Computed values

formula & symmetry & case & theory & remark & result \\
\hline
ordered Al$_{0.5}$Ga$_{0.5}$Te & No. 8 & - & vdW-DF2 & doubtful & electron band mass 0.28 m₀ \\
Ag$_2$GaAlTe$_4$ & No. 82 & holes & HSE06 + spin-orbit coupling & - & (PF/τ)_max (300 K, abs(S) ≥ 100 μV/K) 5.2 ×10¹⁰ W/(m K² s) \\
BaRhCoAs$_2$ & No. 119 & - & PBEsol & - & density of states N(E) averaged over approximately E$_F$ ± 0.2 eV 0.791 states/eV per atom; G$_H$ 43.66 GPa; Young's modulus (Voigt–Reuss–Hill average) 111.8 GPa; elastic tensor component C$_{11}$ 147.7 GPa; elastic tensor component C$_{12}$ 55.02 GPa; elastic tensor component C$_{13}$ 63.90 GPa \\
TiVMo & No. 74 & - & r²SCAN & - & G 52.1 GPa; elastic modulus 143 GPa; Poisson's ratio 0.37; mass per unit volume 6.87 g cm⁻³; bulk modulus under hydrostatic loading 182 GPa; universal anisotropy 0.19 \\